First-principles data

crystal	symmetry	functional	V/N [Å³/atom]
FeK5O4	Pbca	r2SCAN+U	19